Simulation summary

Cu<sub>2</sub>AgAu<sub>2</sub>Al<sub>2</sub> (space group No. 12)
functional: r2SCAN
energy above the convex hull: 56 meV atom⁻¹
atomization energy per atom: 3.73 eV/atom
N(E<sub>F</sub>): 0.24 per eV per atom
band value of the electronic specific heat coefficient: 3.99 mJ/(mol K²)
density: 10.9 g cm⁻³
SOC-corrected formation energy: -0.212 eV/atom

Mg<sub>3</sub>AuGa<sub>3</sub> (space group No. 12)
functional: r2SCAN
energy above the convex hull: 19 meV atom⁻¹
atomization energy per atom: 2.72 eV/atom
N(E<sub>F</sub>): 0.27 per eV per atom
band value of the electronic specific heat coefficient: 4.41 mJ/(mol K²)
density: 6.01 g cm⁻³
SOC-corrected formation energy: -0.287 eV/atom

MgMoPd<sub>6</sub> (space group No. 123)
functional: r2SCAN
energy above the convex hull: 0.0 meV atom⁻¹
atomization energy per atom: 4.29 eV/atom
N(E<sub>F</sub>): 0.26 per eV per atom
band value of the electronic specific heat coefficient: 4.80 mJ/(mol K²)
density: 10.54 g cm⁻³

AgSb<sub>3</sub>S<sub>6</sub> (space group No. 11)
functional: r2SCAN
energy above the convex hull: 92 meV atom⁻¹
atomization energy per atom: 2.99 eV/atom
N(E<sub>F</sub>): 0.42 per eV per atom
band value of the electronic specific heat coefficient: 9.9 mJ/(mol K²)
density: 4.64 g cm⁻³
SOC-corrected formation energy: -0.157 eV/atom

K₃CeCu₂Cl₉ (space group C2/m)
functional: r2SCAN+rVV10
energy above the convex hull: 66 meV atom⁻¹
atomization energy per atom: 3.68 eV/atom
N(E<sub>F</sub>): 0.45 per eV per atom
band value of the electronic specific heat coefficient: 15.9 mJ/(mol K²)
density: 2.99 g cm⁻³

Hg<sub>2</sub>B<sub>2</sub>F<sub>7</sub> (space group No. 2)
functional: r2SCAN+rVV10
energy above the convex hull: 14 meV atom⁻¹
atomization energy per atom: 4.32 eV/atom
N(E<sub>F</sub>): 0.04 per eV per atom
band value of the electronic specific heat coefficient: 0.9 mJ/(mol K²)
density: 5.72 g cm⁻³
SOC-corrected formation energy: -2.468 eV/atom

ZrAs (space group R3m)
functional: r2SCAN
energy above the convex hull: 43 meV atom⁻¹
atomization energy per atom: 5.57 eV/atom
N(E<sub>F</sub>): 0.24 per eV per atom
band value of the electronic specific heat coefficient: 1.10 mJ/(mol K²)
density: 6.74 g cm⁻³

Pt<sub>5</sub>Ga<sub>3</sub> (space group No. 55)
functional: r2SCAN
energy above the convex hull: 21 meV atom⁻¹
atomization energy per atom: 5.21 eV/atom
N(E<sub>F</sub>): 0.29 per eV per atom
band value of the electronic specific heat coefficient: 5.52 mJ/(mol K²)
density: 16.52 g cm⁻³
SOC-corrected formation energy: -0.549 eV/atom

Sr<sub>3</sub>Cu<sub>2</sub>RuO<sub>9</sub> (space group No. 164)
functional: r2SCAN
energy above the convex hull: 54 meV atom⁻¹
atomization energy per atom: 4.79 eV/atom
N(E<sub>F</sub>): 0.41 per eV per atom
band value of the electronic specific heat coefficient: 14.5 mJ/(mol K²)
density: 6.02 g cm⁻³

Ag<sub>2</sub>MnGaS<sub>4</sub> (space group No. 82)
functional: r2SCAN
energy above the convex hull: 41 meV atom⁻¹
atomization energy per atom: 3.54 eV/atom
N(E<sub>F</sub>): 0.43 per eV per atom
band value of the electronic specific heat coefficient: 8.16 mJ/(mol K²)
density: 4.50 g cm⁻³

CaRhIr<sub>2</sub>B<sub>2</sub> (space group No. 65)
functional: r2SCAN
energy above the convex hull: 14 meV atom⁻¹
atomization energy per atom: 6.36 eV/atom
N(E<sub>F</sub>): 0.17 per eV per atom
band value of the electronic specific heat coefficient: 2.40 mJ/(mol K²)
density: 11.53 g cm⁻³
SOC-corrected formation energy: -0.655 eV/atom

La2HfPt3Ge4 (space group P-4m2)
functional: r2SCAN
energy above the convex hull: 71 meV atom⁻¹
atomization energy per atom: 5.69 eV/atom
N(E<sub>F</sub>): 0.38 per eV per atom
band value of the electronic specific heat coefficient: 9.0 mJ/(mol K²)
density: 10.93 g cm⁻³
SOC-corrected formation energy: -1.007 eV/atom

Y<sub>3</sub>Co<sub>5</sub>B<sub>2</sub> (space group No. 127)
functional: r2SCAN
energy above the convex hull: 134 meV atom⁻¹
atomization energy per atom: 5.04 eV/atom
N(E<sub>F</sub>): 0.42 per eV per atom
band value of the electronic specific heat coefficient: 9.9 mJ/(mol K²)
density: 6.93 g cm⁻³

YScIr (space group P-62m)
functional: r2SCAN
energy above the convex hull: 37 meV atom⁻¹
atomization energy per atom: 5.90 eV/atom
N(E<sub>F</sub>): 1.30 per eV per atom
band value of the electronic specific heat coefficient: 9.18 mJ/(mol K²)
density: 8.30 g cm⁻³
SOC-corrected formation energy: -0.810 eV/atom

PdPtAuIn (space group No. 47)
functional: r2SCAN
energy above the convex hull: 0.0 meV atom⁻¹
atomization energy per atom: 4.33 eV/atom
N(E<sub>F</sub>): 0.16 per eV per atom
band value of the electronic specific heat coefficient: 1.48 mJ/(mol K²)
density: 15.27 g cm⁻³
SOC-corrected formation energy: -0.424 eV/atom

Hf<sub>2</sub>V<sub>3</sub>Si<sub>4</sub> (space group No. 14)
functional: r2SCAN
energy above the convex hull: 0.0 meV atom⁻¹
atomization energy per atom: 5.85 eV/atom
N(E<sub>F</sub>): 0.46 per eV per atom
band value of the electronic specific heat coefficient: 9.81 mJ/(mol K²)
density: 7.88 g cm⁻³
SOC-corrected formation energy: -0.801 eV/atom

Y<sub>2</sub>AgO<sub>2</sub> (space group No. 139)
functional: r2SCAN
energy above the convex hull: 41 meV atom⁻¹
atomization energy per atom: 6.00 eV/atom
N(E<sub>F</sub>): 0.17 per eV per atom
band value of the electronic specific heat coefficient: 2.05 mJ/(mol K²)
density: 5.80 g cm⁻³

BaYAl (space group Cmcm)
functional: r2SCAN+rVV10
energy above the convex hull: 95 meV atom⁻¹
atomization energy per atom: 3.67 eV/atom
N(E<sub>F</sub>): 0.71 per eV per atom
band value of the electronic specific heat coefficient: 5.04 mJ/(mol K²)
density: 3.73 g cm⁻³

BaLa(BO<sub>3</sub>)<sub>2</sub> (space group No. 15)
functional: r2SCAN
energy above the convex hull: 89 meV atom⁻¹
atomization energy per atom: 6.46 eV/atom
N(E<sub>F</sub>): 0.33 per eV per atom
band value of the electronic specific heat coefficient: 7.8 mJ/(mol K²)
density: 4.47 g cm⁻³

Th<sub>2</sub>PbC (space group No. 166)
functional: r2SCAN
energy above the convex hull: 8 meV atom⁻¹
atomization energy per atom: 6.08 eV/atom
N(E<sub>F</sub>): 0.50 per eV per atom
band value of the electronic specific heat coefficient: 4.68 mJ/(mol K²)
density: 11.09 g cm⁻³
SOC-corrected formation energy: -0.530 eV/atom

Ba4AgAl (space group P4/mmm)
functional: r2SCAN+rVV10
energy above the convex hull: 35 meV atom⁻¹
atomization energy per atom: 2.77 eV/atom
N(E<sub>F</sub>): 0.73 per eV per atom
band value of the electronic specific heat coefficient: 10.38 mJ/(mol K²)
density: 4.32 g cm⁻³

Sc<sub>3</sub>PdCu<sub>2</sub>In<sub>3</sub> (space group No. 189)
functional: r2SCAN
energy above the convex hull: 26 meV atom⁻¹
atomization energy per atom: 4.01 eV/atom
N(E<sub>F</sub>): 0.49 per eV per atom
band value of the electronic specific heat coefficient: 10.44 mJ/(mol K²)
density: 6.98 g cm⁻³

Y<sub>4</sub>Zn<sub>3</sub>Sn (space group No. 166)
functional: r2SCAN
energy above the convex hull: 71 meV atom⁻¹
atomization energy per atom: 3.51 eV/atom
N(E<sub>F</sub>): 0.63 per eV per atom
band value of the electronic specific heat coefficient: 11.84 mJ/(mol K²)
density: 5.88 g cm⁻³
SOC-corrected formation energy: -0.492 eV/atom

TlCu<sub>6</sub>S<sub>4</sub> (space group No. 139)
functional: r2SCAN
energy above the convex hull: 23 meV atom⁻¹
atomization energy per atom: 3.65 eV/atom
N(E<sub>F</sub>): 0.40 per eV per atom
band value of the electronic specific heat coefficient: 10.4 mJ/(mol K²)
density: 6.46 g cm⁻³
SOC-corrected formation energy: -0.247 eV/atom

YNi4Al (space group Cmmm)
functional: r2SCAN
energy above the convex hull: 0.0 meV atom⁻¹
atomization energy per atom: 4.88 eV/atom
N(E<sub>F</sub>): 0.49 per eV per atom
band value of the electronic specific heat coefficient: 6.84 mJ/(mol K²)
density: 7.02 g cm⁻³
measured: YNi4Al (Haucke compound, P6/mmm): Sommerfeld coefficient = 11.82 mJ/(mol K²) (polycrystal, low-temperature calorimetry)

Pt2Ga (space group Fm-3m)
functional: r2SCAN
energy above the convex hull: 14 meV atom⁻¹
atomization energy per atom: 5.30 eV/atom
N(E<sub>F</sub>): 0.34 per eV per atom
band value of the electronic specific heat coefficient: 2.40 mJ/(mol K²)
density: 15.53 g cm⁻³
SOC-corrected formation energy: -0.516 eV/atom

FeCoIr<sub>4</sub> (space group No. 36)
functional: r2SCAN
energy above the convex hull: 78 meV atom⁻¹
atomization energy per atom: 6.32 eV/atom
N(E<sub>F</sub>): 0.99 per eV per atom
band value of the electronic specific heat coefficient: 13.92 mJ/(mol K²)
density: 18.2 g cm⁻³
SOC-corrected formation energy: -0.014 eV/atom

ScZnGa<sub>6</sub> (space group No. 65)
functional: r2SCAN
energy above the convex hull: 121 meV atom⁻¹
atomization energy per atom: 2.96 eV/atom
N(E<sub>F</sub>): 0.33 per eV per atom
band value of the electronic specific heat coefficient: 6.24 mJ/(mol K²)
density: 6.28 g cm⁻³

Ca<sub>6</sub>In<sub>5</sub>Al (space group No. 65)
functional: r2SCAN
energy above the convex hull: 29 meV atom⁻¹
atomization energy per atom: 2.85 eV/atom
N(E<sub>F</sub>): 0.42 per eV per atom
band value of the electronic specific heat coefficient: 11.9 mJ/(mol K²)
density: 4.19 g cm⁻³

Nb<sub>2</sub>W (space group No. 139)
functional: r2SCAN
energy above the convex hull: 14 meV atom⁻¹
atomization energy per atom: 6.97 eV/atom
N(E<sub>F</sub>): 0.99 per eV per atom
band value of the electronic specific heat coefficient: 6.99 mJ/(mol K²)
density: 11.89 g cm⁻³
SOC-corrected formation energy: -0.014 eV/atom

NaNp<sub>2</sub>F<sub>8</sub> (space group No. 12)
functional: r2SCAN+U
energy above the convex hull: 18 meV atom⁻¹
N(E<sub>F</sub>): 0.79 per eV per atom
band value of the electronic specific heat coefficient: 20.5 mJ/(mol K²)
density: 7.72 g cm⁻³
density of states at the Fermi level with spin-orbit coupling: 0.73 per eV per atom

CoUS<sub>3</sub> (space group No. 62)
functional: r2SCAN
energy above the convex hull: 20 meV atom⁻¹
atomization energy per atom: 5.09 eV/atom
N(E<sub>F</sub>): 0.28 per eV per atom
band value of the electronic specific heat coefficient: 3.25 mJ/(mol K²)
density: 7.24 g cm⁻³
SOC-corrected formation energy: -1.280 eV/atom